First-principles data

DFT (r2SCAN) run on Zn3WN4 in Pmn21, (010) surface, ending in Zn2N2 over ZnWN, from the bulk band edges finished: surface ionization potential (IP) = 5.71 eV